formula	space group	case	functional	remark	result
TaCrSiC3	P3m1	-	DFT-LDA	-	density of states N(E) averaged over approximately EF ± 0.2 eV 0.481 states/eV per atom; electron spin polarization in an energy window around EF 38.29 %; max. atomic spin moment ms 1.551 μB
Zr4MgSc	P21/m, monoclinic	-	r²SCAN	-	Vzz at the Sc nucleus 1.38 ×10²¹ V/m²; Sc-site field-gradient asymmetry parameter 0.90; magnitude of CQ(Sc) 7.37 MHz; frequency of the uppermost Sc NQR line 1.44 MHz; Vzz at the Mg nucleus 0.79 ×10²¹ V/m²; Mg-site field-gradient asymmetry parameter 0.69
Ga4Nb3Zr2	P21/c, monoclinic	-	r²SCAN	-	G 88.4 GPa; Young's modulus E 222 GPa; Poisson's ratio ν 0.25; volumetric mass density 7.64 g/cm3; bulk modulus B 150 GPa; A^U 0.06
Y2Ba3O6	I4/mmm, tetragonal	K substituting for Ba, Wyckoff position 4e (0, 0, 0.18), at the chemical potential limit most favorable to the defect	r2SCAN with HSE06 band edges	-	energy of formation for net charge 0 with the electron chemical potential at the VBM 1.05 eV; energy of formation for net charge -1 with the electron chemical potential at the VBM 1.68 eV
P63/mmc C(0001) on Pnma BaCO3(100)	-	-	r2SCAN+rVV10	-	minimum interfacial distance 2.92 angstrom; interface dipole (ID) -0.432 eV
Ni2Ir2V	C2/m, monoclinic	-	HSE	-	wavenumber of the lowest-lying optical phonon at the Brillouin zone centre (negative if imaginary) 109.5 1/cm
Cu2Ni3Sc4	C2/m, monoclinic	-	r²SCAN	-	optical absorption per unit volume of a small spherical particle in water between 400 and 700 nm 19 μm²/μm³; optical absorption per unit volume of a small spherical particle in water between 700 and 1350 nm 6.6 μm²/μm³
RhRuMgSi	F-43m, cubic	-	r²SCAN	-	CIE L* 72; redness (a*) -4; b* coordinate in CIELAB colour space 2; C* (CIELAB color) 4
ScRh2Al	P4/mmm	-	r²SCAN	-	ε2 at 3 eV excluding the intraband (Drude) term 12; ε2 at 5 eV excluding the intraband (Drude) term 15
AlCu2Ni3	P-3m1, trigonal	-	r²SCAN	-	root-mean-square band velocity at EF 3.16 10⁵ m/s; plasma energy along the a direction 3.59 eV; plasma frequency along the b axis 3.59 eV; c-axis plasma frequency 4.05 eV
Al5C3N	P63mc	Tb on Al's site, site 2a at 0 0 0.19, in the growth that favours it most	r2SCAN with HSE06 band edges	-	midgap formation energy 1.18 eV
ordered Mg0.75Hg0.25S	Pmn21, orthorhombic	S monovacancy, Wyckoff position 4b at (0.24, 0.34, 0.13)	r2SCAN with HSE06 band edges	further charges may be stable	emission bandwidth at 300 K for electron capture by a center of charge +1 0.61 eV
Ag3Cu2NiIn2	R3m	at 20 GPa	r²SCAN	-	density of states N(E) averaged over approximately EF ± 0.2 eV 0.262 states/eV per atom
β-Ni4Mo	-	-	GGA-PBEsol	-	formation enthalpy -0.11 eV/atom
PtRb2I4	I4/mmm, tetragonal	-	r2SCAN+rVV10	-	me* 0.66 mₑ
Cu3Ni	I4/mmm, tetragonal	(100) facet, 8.9 Å thick film	HISS	-	workfunction 4.55 eV